First-principles data

When ZnLa (space group #221) is calculated with vdW-DF, the cell volume V (2 atoms) is 54.95 Å³.

When MgO is calculated with PBE+D3 (remark: doubtful), the cell volume V (Z = 4) is 74.64 Å³.

We ran r²SCAN+rVV10 on MnTiTe2 (space group Pc) and found that its cell volume V (Z = 2) is 211.7 Å³.

When Pb7Bi4Se13 (space group C2/m) is calculated with revTPSS, the cell volume V (Z = 2) is 1407 Å³.

When SnRh2Y2 (space group #71) is calculated with r²SCAN, the cell volume V (10 atoms) is 212.5 Å³ and the volume per atom is 21.25 Å³.

When Al4GaInP6 (space group #21) is calculated with SevenNet-l3i5 (machine-learned potential), the cell volume V (Z = 2) is 520.1 Å³ and the volume per atom is 21.67 Å³.

We ran r²SCAN on Be2Ru (space group #194) and found that its cell volume V is 113.5 Å³, its number of formula units Z is 4 and its volume per atom is 9.460 Å³.

When P (space group #64) is calculated with PBE+D4, the cell volume V (8 atoms) is 141.3 Å³.

When Sr2MnO3 (space group C2/m) is calculated with HSE, the cell volume V (12 atoms) is 176.5 Å³.

We ran r²SCAN on Y6C2NO3 (space group #12) and found that its cell volume V (Z = 2) is 357.9 Å³ and its volume per atom is 14.91 Å³.

When ν-NdBO3 is calculated with r²SCAN+rVV10, the cell volume V is 237.8 Å³ and the number of atoms in the cell is 20.

When Ni(OH)2 (space group P-3m1) is calculated with HSE, the cell volume V is 39.90 Å³, the number of formula units Z is 1 and the volume per atom is 7.980 Å³.

When MoNbSe4 (space group #35) is calculated with rev-vdW-DF2, the cell volume V (12 atoms) is 253.6 Å³.

We ran GGA-PBEsol on FeSr2TeO6 (space group #225) and found that its cell volume V is 511.5 Å³ and its number of atoms in the cell is 40.

We ran AM05 on AlCoTi (space group #107) and found that its cell volume V is 79.30 Å³ and its number of atoms in the cell is 6.

We ran MACE-MPA-0 (machine-learned potential) on Cu3SrGe2 (space group #12) and found that its cell volume V is 436.7 Å³ and its number of formula units Z is 4.